r²SCAN predicts that ordered Cs0.75Li0.25SiAsTe (R3m) has a max. k_t² of 0.5 %, a maximum longitudinal piezoelectric constant e_33 of 0.04 C/m², a maximum effective transverse piezoelectric coefficient e31,f of 0.07 C/m² and a max. harvester FoM e31,f²/ε of 0.1 GPa.

r2SCAN, with HSE06's ε∞ predicts that Gd3Y5O12 (P1) has a max. k_t² of 0.0 %, a maximum piezoelectric voltage constant g_33 of 1.2 mV m/N, a max. harvester FoM e31,f²/ε of 0.0 GPa and a max. thickness-shear k² of 0.0 %.